DFT results

Sr3Pt8Sn in R3m; DFT-r2SCAN; wavelength at the reflectance minimum 740 nm; reflectance at the dip 52 %
Sr2Pd5Au5 in Pmmm, no. 47; DFT-r2SCAN; NN Pd–Au separation 2.74 Å; NN Sr–Au separation 3.15 Å
BaLa3Pd in I4mm; PET-OMat-S (machine-learned potential) (remark: without LO-TO splitting); highest optical phonon frequency at Γ 127 1/cm
CdZnTe2 in Cm, interstitial H; DFT-HSE06; transition level ε(+/−) measured from the VBM 1.07 eV; transition level ε(+/−) measured down from the CBM 0.76 eV